Computed values

compound, symmetry, case, functional, remark, band gap calculated with the PBEsol functional [eV]
ErCo3Si2, Imma, compare: mixture, GGA-PBEsol, 4f levels left out, 0.00